Computed values

D03 LaMg₃(111) on a hexagonal TaSi₂(101̄1) substrate
functional: r2SCAN+rVV10
separation work: 2.71 J m-2
minimum distance across the interface d_min: 2.58 Å
ΔΦ (LaMg₃ relative to TaSi₂): -1.60 eV

Ag1 As1 Ga3 P1 Se2 (P1, #1)
functional: DFT-r2SCAN
volume: 23.1 Å3/atom

Se5 Ta1 Te3 W3 (Pm, #6), neutral vacancy on the Te sublattice (V(Te)) (next to 3 W), 24 atoms/cell
functional: r2SCAN+rVV10
mean radial shift ⟨Δr⟩ of the defect's first neighbours (negative if inward): -0.099 Å
maximum atomic displacement in the host lattice: 0.121 Å

As1 Ba4 Bi1 Hg2 Sb2 (Pm, #6)
functional: DFT-r2SCAN
ρ_calc: 6.630 g/cm3
mean nearest-neighbor separation: 3.089 Å
unit cell dimension a: 8.594 Å
cell parameter along the b axis: 4.926 Å
unit cell dimension c: 9.164 Å
conventional unit-cell parameter β: 107.4 deg

BaNbTeO6 (P-31c)
functional: DFT-r2SCAN
DOS(EF): 0.24 per eV per atom

MgCdSi2P4 (I-4), -1.2% biaxial strain in the (001) plane
functional: DFT-r2SCAN
frequency of the lowest Γ-point optical mode (negative values denote imaginary frequencies): 90.92 cm⁻¹

rhombohedral Sb₂Te₃(0001) on an orthorhombic PbO(100) substrate
functional: r2SCAN+rVV10
separation work: 0.330 J m-2
minimum distance across the interface d_min: 3.85 Å
dipole-induced potential shift at the interface: 0.252 eV

F3 Hg1 In3 (P2₁/m, #11)
functional: r2SCAN+rVV10
avg. Bader vol. (Hg): 34.6 Å3
avg. Bader vol. (In): 24.0 Å3
avg. Bader vol. (F): 12.9 Å3

(ClO2)NbF6 (Pmmn)
functional: DFT-HSE06
calculated smallest valence-to-conduction band separation at the same k-point: 4.43 eV
calculated energy gap including spin-orbit interaction: 4.37 eV

Mg1 Te3 Zn2 (Imm2, #44)
functional: DFT-HSE06
calculated smallest valence-to-conduction band separation at the same k-point: 2.56 eV
calculated energy gap including spin-orbit interaction: 2.27 eV

Ir1 Mo1 Sc1 Ta1 (F4̄3m, #216)
functional: WC
DOS near EF (about ±0.2 eV): 0.955 states/eV per atom
mean carrier speed at the Fermi energy: 3.317 10⁵ m/s

F8 Hg3 Tl2 (C2/m, #12)
functional: DFT-r2SCAN
electron eff. mass (13° off the (100) normal): 0.46 mₑ
electron mass 13° off the c-axis: 0.82 mₑ
electron effective mass along b: 1.0 mₑ

Ni12GaB5 (Immm)
functional: DFT-r2SCAN
E_form: -0.27 eV atom⁻¹

amorphous Si80Na15Zn5 oxide
functional: r2SCAN+rVV10
remark: a learned potential made the glass
harmonic cV at 500 K: 0.956 J/g·K
harmonic cV at 600 K: 1.01 J/g·K

P4 S6 (P2₁/m, #11)
functional: r2SCAN+rVV10
electron eff. mass (16° off the (100) normal): 0.73 mₑ
electron mass 16° off the c-axis: 1.1 mₑ
electron effective mass along b: 1.5 mₑ

Mg1 O4 Se1 (Pnma, #62), F atom occupying an O lattice site (F(O)), position 8d, fractional coordinates 0.12, 0.05, 0.33, host decomposition products as chemical reservoirs
functional: r2SCAN with HSE06 band edges
E_form (EF at midgap): 2.00 eV